First-principles data

Q: What does r2SCAN give for SnRuSe (P21/c)?
A: The Vzz(Se) is 4.02 ×10²¹ V/m² and the EFG asymmetry (Se) is 0.94.